Computed values

GGA-PBE gives GeSi7 in Cmm2 a conventional cell volume of 351.4 Å³ and a number of formula units Z of 2.
HSE06 predicts that YCu₂Te₃ in C2/m, no. 12 has a conventional cell volume of 663.1 Å³ and a number of atoms in the cell of 24.
rSCAN gives MgO in Fm-3m a conventional cell volume (Z = 4) of 74.24 Å³ and a volume per atom of 9.280 Å³.
r²SCAN gives NbIr in P2₁/m, no. 11 a conventional cell volume (4 atoms) of 64.30 Å³.
GGA-PBE gives tetragonal perovskite potassium metaniobate a conventional cell volume (Z = 1) of 67.22 Å³ and a volume per atom of 13.44 Å³.
GGA-PBEsol predicts that Hf4N3 in I4/mmm has a conventional cell volume (Z = 2) of 181.1 Å³ and a volume per atom of 12.93 Å³.
PET-OMat-S (machine-learned potential) predicts that InNiSn in F4̄3m, no. 216 has a conventional cell volume (Z = 4) of 242.0 Å³.
r2SCAN+U gives KCr₃F₉ in Amm2, no. 38 a conventional cell volume (Z = 2) of 374.1 Å³ and a volume per atom of 14.39 Å³.
r²SCAN predicts that Si₃O₄ in P1̄, no. 2 has a conventional cell volume (42 atoms) of 684.2 Å³.
PET-MAD-S 1.6 (machine-learned potential) predicts that KInS₂ in R3̄m, no. 166 has a conventional cell volume (hexagonal axes, 12 atoms) of 287.4 Å³.
MACE-MPA-0 (machine-learned potential) gives Mn₄AuC₂As in P6̄m2, no. 187 a conventional cell volume (Z = 1) of 95.48 Å³.
HSE06 predicts that MgTe in Fm-3m has a conventional cell volume of 207.9 Å³ and a number of atoms in the cell of 8.
r²SCAN gives Ba₂Ru₄Ge₃As in Amm2, no. 38 a conventional cell volume of 423.8 Å³ and a number of formula units Z of 2.
HSE06 gives LiCu₂SbS₄ in I4̄, no. 82 a conventional cell volume (16 atoms) of 323.9 Å³.
r²SCAN predicts that Sc2ZrNbN4 in P2/m has a conventional cell volume (Z = 1) of 90.32 Å³.
PBE+D3(BJ) gives 1T-SnSSe a conventional cell volume of 71.78 Å³ and a number of formula units Z of 1.
r2SCAN+rVV10 gives PrBr₂Cl in P2₁/m, no. 11 a conventional cell volume (Z = 2) of 228.2 Å³.
HSE06 predicts that SnAu₂SbBi₂ in Cm, no. 8 (remark: doubtful: it relaxed to a cell whose proportions differ from the given one's by over 8%) has a conventional cell volume (Z = 2) of 333.4 Å³.
optB88-vdW gives WO2 in P63/mmc a conventional cell volume (Z = 2) of 69.08 Å³ and a volume per atom of 11.51 Å³.
PET-OMat-S (machine-learned potential) predicts that Pt₄Co₂Ge₃ in Amm2, no. 38 has a conventional cell volume (18 atoms) of 262.0 Å³.
MS2 gives LaIn₃ in Pm3̄m, no. 221 a conventional cell volume (4 atoms) of 105.0 Å³ and a volume per atom of 26.26 Å³.
r²SCAN predicts that CsSr₂LaMg₈Al₈N₁₆ in I4/m, no. 87 has a conventional cell volume (72 atoms) of 901.4 Å³ and a volume per atom of 12.52 Å³.
r²SCAN predicts that Ba₂MgMoO₆ in P3̄m1, no. 164 has a conventional cell volume (Z = 3) of 408.3 Å³.
HSE06 predicts that YTlSSe in P6₃mc, no. 186 has a conventional cell volume of 222.0 Å³ and a number of atoms in the cell of 8.
optB88-vdW predicts that W₃NbS₅Se₃ in P3m1, no. 156 has a conventional cell volume (12 atoms) of 238.6 Å³.
r²SCAN gives Pa₂V in P6/mmm, no. 191 a conventional cell volume of 59.94 Å³ and a number of formula units Z of 1.
rev-vdW-DF2 gives Zr₂TiBr₆ in Cm, no. 8 a conventional cell volume of 433.4 Å³ and a number of atoms in the cell of 18.
SG4 predicts that Nb₆MoPt in Pm3̄, no. 200 has a conventional cell volume of 136.5 Å³ and a number of formula units Z of 1.
r²SCAN gives Co₆Ge₅ in C2/m, no. 12 a conventional cell volume (Z = 4) of 540.3 Å³.
r²SCAN predicts that AgAu₂TeSe₃Cl in Cm, no. 8 has a conventional cell volume of 437.2 Å³ and a number of atoms in the cell of 16.
r²SCAN gives Hf₂TeSe in Pmc2₁, no. 26 a conventional cell volume of 176.8 Å³, a number of atoms in the cell of 8 and a volume per atom of 22.10 Å³.
r²SCAN gives face-centered cubic copper a conventional cell volume (4 atoms) of 45.76 Å³.